Computed values

With DFT-r2SCAN, we obtain for BaMgZn (P2<sub>1</sub>/c, no. 14) a cell volume V of 377.2 Å³ and a number of formula units Z of 4. With PET-OMat-S (machine-learned potential), we obtain for LaI<sub>3</sub> (lanthanum triiodide) (P6<sub>3</sub>/m, no. 176) a unit cell volume (8 atoms) of 331.2 Å³. Calculations on HfGeSi<sub>4</sub>N<sub>8</sub> (R3m, no. 160) with GFN1-xTB (tight binding) yield a volume of the unit cell (hexagonal axes, 42 atoms) of 405.7 Å³. With r²SCAN+rVV10, we obtain for Sb2Si3O9 (P63/m) a cell volume (Z = 2) of 374.9 Å³. Calculations on LiAuS (Fddd, no. 70) with DFT (LDA) yield a unit cell volume (48 atoms) of 841.4 Å³. With DFT-r2SCAN, we obtain for Zr<sub>8</sub>C<sub>4</sub>O<sub>3</sub> (R-3m, no. 166) a volume of the conventional unit cell (hexagonal axes, Z = 3) of 606.6 Å³. Calculations on RuCoNiPdSi<sub>8</sub> (R3m, no. 160) with DFT-PBE yield a unit-cell volume (hexagonal axes, Z = 3) of 517.1 Å³. Calculations on BP (boron phosphide) (R3m, no. 160) with DFT-HSE06 yield a conventional cell volume (hexagonal axes, 18 atoms) of 208.3 Å³. Calculations on MgAgCl<sub>3</sub> (R-3, no. 148) with r²SCAN+D3(BJ) yield a unit cell volume (hexagonal axes, 30 atoms) of 655.7 Å³. With DFT-r2SCAN, we obtain for TaIrAl (I4mm, no. 107) a volume of the conventional unit cell (Z = 2) of 91.16 Å³. Calculations on w-BN (P63mc) with PET-OMAD-S (machine-learned potential) yield a volume of the unit cell (Z = 2) of 23.50 Å³. Calculations on Ga<sub>6</sub>AsSb<sub>5</sub> (Pmm2, no. 25) with DFT-PBEsol yield a volume of the conventional unit cell of 330.4 Å³ and a number of atoms in the cell of 12. With DFT-r2SCAN, we obtain for Rh<sub>3</sub>SbTe (Pmc2<sub>1</sub>, no. 26) a volume of the unit cell of 194.5 Å³, a number of atoms in the cell of 10 and a volume per atom of 19.45 Å³. With DFT-r2SCAN, we obtain for CaLaRhCu (Amm2) a unit cell volume (8 atoms) of 190.8 Å³ and a volume per atom of 23.85 Å³. With r²SCAN+rVV10, we obtain for Ag<sub>2</sub>SiO<sub>3</sub> (silver metasilicate) (Cmcm, no. 63) (remark: doubtful: it relaxed to a cell whose proportions differ from the given one's by over 8%) a volume of the conventional unit cell of 335.3 Å³ and a number of formula units Z of 4. Calculations on Ir<sub>6</sub>Rh<sub>6</sub>TiAl<sub>3</sub> (Fmm2, no. 42) with PET-OMAD-S (machine-learned potential) yield a volume of the conventional unit cell of 878.2 Å³ and a number of atoms in the cell of 64.